Sc3GeS2 (No. 71) by PBEsol -> unit cell volume 217.5 Å³, number of formula units Z 2
BeGa2O4 (beryllium gallium oxide) (No. 62) by r2SCAN -> unit cell volume (28 atoms) 252.3 Å³
YRu3B2 (P6/mmm) by PBEsol -> cell volume V 77.16 Å³, number of formula units Z 1
LiMnP2O7 (C2) by r2SCAN+U -> cell volume V 233.6 Å³, number of formula units Z 2
Pt (Fm-3m) by EAM (force field) -> conventional cell volume (4 atoms) 60.24 Å³
ZrSi5N8 (R-3m) by LDA -> volume of the conventional unit cell (hexagonal axes) 380.2 Å³, number of formula units Z 3
NaZn2AlSe4 (sodium zinc aluminum selenide) (No. 121) by PET-OMat-S (machine-learned potential) -> volume of the unit cell (16 atoms) 406.4 Å³, volume per atom 25.40 Å³
Mn3Cr5Fe3Si5 (manganese chromium iron silicide) (No. 160) by PBEsol (remark: doubtful) -> unit cell volume (hexagonal axes, 48 atoms) 529.9 Å³
HfSSe (No. 156) by PBE+D3(BJ) (remark: doubtful) -> cell volume V 68.87 Å³, number of atoms in the cell 3
RbZnPO4 (No. 4) by r2SCAN -> unit cell volume (28 atoms) 428.4 Å³
LuSb2O4Cl (No. 123) by PBEsol -> volume of the conventional unit cell (8 atoms) 119.5 Å³, volume per atom 14.94 Å³
Ag3NSeO3 (R3c) by r2SCAN -> unit-cell volume (hexagonal axes, Z = 6) 716.6 Å³
As2Te2Se (C2/m) by r2SCAN+D4 -> cell volume (20 atoms) 561.6 Å³
Si2CN4 (No. 41) by PET-MAD-S 1.6+D3(BJ) (machine-learned potential) -> volume of the conventional unit cell (Z = 4) 365.3 Å³
SnSi3 (Cmcm) by WC -> volume of the unit cell 372.0 Å³, number of formula units Z 4
Cu2CdSiS3Se (No. 8) by PBEsol -> unit cell volume (16 atoms) 312.3 Å³, volume per atom 19.52 Å³
Sn2Si5C5 (No. 8) by PET-OMat-S (machine-learned potential) -> unit-cell volume (Z = 2) 437.6 Å³
Nb-Mo compound Nb3Mo5 (No. 69) by r2SCAN+SOC -> cell volume V (32 atoms) 524.3 Å³
CoNi3B2 (cobalt nickel boride) (No. 42) by PET-OMat-S (machine-learned potential) -> unit cell volume (24 atoms) 208.5 Å³
Mg2HfZrIr2Ga2 (No. 115) by r2SCAN -> volume of the unit cell (8 atoms) 135.7 Å³
La-Rh-Cu-Zn compound LaRhCuZn (No. 51) by r2SCAN+rVV10 -> volume of the conventional unit cell 142.7 Å³, number of atoms in the cell 8
Sc2InN (scandium indium nitride) (No. 166) by HISS -> volume of the unit cell (hexagonal axes) 203.2 Å³, number of formula units Z 3
Cs2InH5 (cesium indium hydride) (No. 123) by PBEsol -> unit-cell volume 167.5 Å³, number of formula units Z 1
Au-Ga-Al compound Au4GaAl7 (No. 160) by MACE-MPA-0 (machine-learned potential) -> volume of the unit cell (hexagonal axes) 672.0 Å³, number of formula units Z 3, volume per atom 18.67 Å³
SnSiO4 (No. 88) by r2SCAN -> cell volume 233.7 Å³, number of atoms in the cell 24
NiO (Fm-3m) by r2SCAN0 -> unit-cell volume 71.92 Å³, number of atoms in the cell 8, volume per atom 8.990 Å³
Be-V compound Be12V (No. 139) by PBEsol -> unit cell volume (Z = 2) 213.4 Å³, volume per atom 8.207 Å³
Li5PS (No. 123) by BEEF-vdW -> volume of the conventional unit cell 98.01 Å³, number of formula units Z 1
K2MgH3F (Immm) by LDA -> volume of the conventional unit cell 201.4 Å³, number of formula units Z 2, volume per atom 14.39 Å³
spinel ZnGa2O4 (Fd-3m) by HSE06 -> cell volume 579.0 Å³, number of formula units Z 8
Y3H5Se (No. 129) by r2SCAN+rVV10 -> cell volume V 240.8 Å³, number of atoms in the cell 18, volume per atom 13.38 Å³
zinc blende CdS (No. 216) by PBE+D3(BJ) -> unit cell volume 201.7 Å³, number of atoms in the cell 8